1. SrTiInSi2 [P-1]: r2SCAN E_f -0.55 eV/atom
2. Hf4CuInN2 [P-6m2]: r2SCAN modulus of the indium nuclear quadrupole coupling e²Qq/h 409 MHz, highest pure quadrupole resonance frequency of indium 68.1 MHz, EFG tensor eigenvalue Vzz for N -0.40 ×10²¹ V/m², nitrogen electric field gradient (EFG) asymmetry parameter 0.00, modulus of the nitrogen nuclear quadrupole coupling e²Qq/h 0.198 MHz, highest pure quadrupole resonance frequency of nitrogen 0.148 MHz
3. ZnIn2Cl4 [C2/m]: optPBE-vdW frequency of the lowest Γ-point optical mode (negative values denote imaginary frequencies) 23.68 cm^-1
4. tetragonal Co4PdS5 [I-4], double counting: fixed, bands: pbesol, kelvin: 300: PBEsol+DMFT at 300 K with a fixed double counting, paramagnetic paramagnetic DMFT band gap 0.0 eV, DMFT mass enhancement 2.18, Sommerfeld coefficient γ per formula unit from DMFT 71.1 mJ/(mol K²), largest PM-state long-lived site magnetic moment along one axis calculated with DMFT 0.60 μ_B, largest instantaneous local magnetic moment along one axis from DMFT 1.73 μ_B
5. silica (SiO2), (10-11) film, ~14 Å thick, outermost O replaced by S: HSE06 calculated direct gap Eg,dir 2.394 eV
6. trigonal K2Mg2Ge2O7 [P-31m]: r2SCAN hole effective mass mh* in the (001) plane 3.0 mₑ, c-axis hole effective mass 4.9 mₑ
7. orthorhombic RaSiO3 [P2_12_12_1]: r2SCAN energy above the convex hull 0.0 meV/atom, crystal binding energy relative to isolated atoms 6.10 eV/atom, D_calc 5.88 g/cm³, energy of formation including the spin-orbit interaction -3.169 eV/atom
8. Pnma GeSe(100)/Fdd2 Ba3P4(010) stack: r2SCAN+rVV10 work per unit area to separate the interface into two free surfaces 0.646 J/m2, closest atomic contact across the interface 2.47 Å, interface dipole 1.37 eV
9. monoclinic C10H12MnN2O6 [C2/c]: r2SCAN with spin–orbit coupling magnetocrystalline anisotropy constant 0.014 MJ/m³, magnetic anisotropy energy (MAE) 0.023 meV per magnetic atom
10. Fm-3m Xe(111)/R3m Sb2TeSe2(0001) stack: r2SCAN+rVV10 with HSE06 band edges band offset VBM(Xe) − VBM(Sb2TeSe2) -3.04 eV, band offset CBM(Xe) − CBM(Sb2TeSe2) 3.42 eV
11. orthorhombic HgZn2Se3 [Imm2]: r2SCAN volume 24.8 A^3/atom
12. ZnTe(001) with a V3Rh overlayer: r2SCAN interfacial energy σ 1.37 J/m2
13. tetragonal LaYPt4Ge4 [P4mm]: r2SCAN Pt 5d orbital occupancy per atom 8.9, DOS-weighted average of E − EF over occupied Pt 5d states -4.03 eV, Ge 4s orbital occupancy per atom 1.4, DOS-weighted average of E − EF over occupied Ge 4s states -9.42 eV, Ge 4p orbital occupancy per atom 2.8, DOS-weighted average of E − EF over occupied Ge 4p states -4.01 eV
14. rhombohedral La2ZnCoO6 [R-3]: HSE06 highest Co on-site moment magnitude within atom-centered spheres 1.04 μ_B
15. monoclinic Sr2VN3 [C2/c], Va_V center: r2SCAN with HSE06 band edges (remark: further charges may be stable) (1+/3+) level relative to the valence band maximum 0.78 eV, (1+/3+) level's depth below the conduction band minimum 1.75 eV, (0/1+) level relative to the valence band maximum 1.71 eV, (0/1+) level's depth below the conduction band minimum 0.82 eV
16. BaSrPt2Sn4 [Amm2]: r2SCAN calculated band gap including spin-orbit coupling 0.00 eV
17. Ca3Se2Cl2 [R-3m]: r2SCAN+rVV10 G 20 GPa, elastic modulus 49 GPa
18. rhombohedral Ni6ZnAl8 [R-3]: r2SCAN G 92.1 GPa, elastic modulus 228 GPa, ν 0.24, D_calc 5.19 g/cm³, bulk modulus B 144 GPa, A^U 0.10
19. Pmmn RuB2(001) on top of F-43m CdSe(110): r2SCAN+rVV10 with HSE06 band edges (remark: this method failed a lab check: a barrier's change between two metals on one substrate) n-type SBH 0.02 eV, p-type SBH 1.37 eV
20. NaGe2N3 [Cmc21]: r2SCAN εs 9.1
21. tetragonal ordered ScAs0.5Sb0.5 [P4/mmm], Se_As center, sublattice concentration 1/8: HSE06 N(E) within ~0.4 eV of EF 0.136 states/eV per atom
22. orthorhombic Y2GeNbN5 [Cmc2_1]: r2SCAN with spin–orbit coupling (remark: The undoped crystal's own electrons and holes change the coefficient by 10 μV/K or more up to 10¹⁸ per cm³ at 600 K and up to 10¹⁹ at 900 K, and the second set's often at heavier doping and lower temperature too. Those values, of which some even have their sign reversed, hang on the gap, and on giving electrons and holes the same relaxation time. r2SCAN usually makes a gap too narrow. HSE06 gives these bands a gap of 1.09 eV) intrinsic electrical conductivity divided by the relaxation time at room temperature 1.5e-05 ×10¹⁸ per Ω m s, intrinsic electrical conductivity divided by the relaxation time at 600 K 0.014 ×10¹⁸ per Ω m s, intrinsic electrical conductivity divided by the relaxation time at 900 K 0.18 ×10¹⁸ per Ω m s
23. hexagonal Pd6Ag2Ge [P-62m]: r2SCAN DOS(EF) 0.33 per eV per atom
24. rhombohedral Sc3Se2 [R-3m]: r2SCAN net magnetization 0.16 μB per atom